Simulation summary

Calculations on the ScSbSe (110) surface in P4/nmm (5.4 Å film) with r2SCAN meta-GGA yield a surface energy of 0.5 J m⁻².

Calculations on Sm2Ta2O7Cl2 in C2/m with r2SCAN meta-GGA yield a highest polar longitudinal optical phonon frequency of 916 1/cm.

With r2SCAN meta-GGA, we obtain for GdPd2Ge in Pnma a Fermi-level density of states of 0.38 per eV per atom.

Calculations on In3GaP2Sb2 in Cm (at 1 GPa) with DFT (PBEsol) yield a lowest zone-centre optic mode frequency (negative when imaginary) of 30.07 1/cm.

Calculations on the point defect Mn(Cd) in CaAl2Si2-type BaCd2As2 with r2SCAN+rVV10 with HSE06 band edges yield a number of unpaired electrons (q = 0) of 5.

With HSE06 with spin–orbit coupling, we obtain for InAs0.5625P0.4375/InP on InP(110) a conduction-band offset (InP minus InAs0.5625P0.4375) of 0.208 eV, a valence-band offset (InAs0.5625P0.4375 minus InP) of 0.385 eV, a theoretical Eg(InAs0.5625P0.4375) of 0.791 eV and a theoretical Eg(InP) of 1.384 eV.

Calculations on Li4Zn3S5 in I-4m2 with r2SCAN meta-GGA yield a magnetic moment of 0.0 μB per atom.

Calculations on AlB3SbAs3 in Pm with HSE06 hybrid DFT yield an average volume per atom of 17 Å^3/atom.

Calculations on the point defect La(Ca) in Ca3Cu2Zn2As4 in P-3m1 (site 1a at 0 0 0, in the growth that favours it most) with r2SCAN with HSE06 band edges yield an energy of formation for net charge +1 with the electron chemical potential at the VBM of 0.57 eV, an energy of formation for net charge 0 with the electron chemical potential at the VBM of 0.92 eV and an energy of formation for net charge -2 with the electron chemical potential at the VBM of 3.02 eV.

With r2SCAN+rVV10, we obtain for C10H14ClMnN5O5 in P-1 a largest on-site spin moment (sphere-integrated) of 4.14 μ_B.

Calculations on SrRh2Ga9 in P6/mmm with r2SCAN meta-GGA (remark: metallic, and in good metals electrons carry most of the heat) yield a Pugh's ductility index (B/G) of 1.89, a compressional wave velocity of 4.55 km/s, a transverse sound velocity of 2.54 km/s, a mean sound speed of 2.82 km/s, a Debye temperature (ΘD) of 318 K and a lower limit of lattice thermal conductivity of 0.77 W/mK.

With r2SCAN meta-GGA, we obtain for Pd6GaSe2 in I4mm a Pd 4d orbital occupancy per atom of 9.2, a barycentre of the filled part of the Pd 4d band referenced to the Fermi energy of -2.90 eV, a Ga 4s orbital occupancy per atom of 1.2, a barycentre of the filled part of the Ga 4s band referenced to the Fermi energy of -6.67 eV, a Ga 4p orbital occupancy per atom of 2.0 and a barycentre of the filled part of the Ga 4p band referenced to the Fermi energy of -3.99 eV.